According to PET-OMat-S (machine-learned potential), NiAs-type MnSe has a volume of the unit cell (4 atoms) of 76.50 Å³ and a volume per atom of 19.12 Å³. At the DFT (r2SCAN) level, InTiS2 (R-3m, #166) shows a cell volume (hexagonal axes, 12 atoms) of 256.3 Å³.